Calculated properties

Fe3Ga4Si [P-1] by r²SCAN => shear modulus 58 GPa, Young's modulus 148 GPa